formula  symmetry  functional  lowest optical phonon frequency at Γ (imaginary shown as negative) [cm^-1]
AlAuS2  I-42d, no. 122  DFT (r2SCAN)  -50.44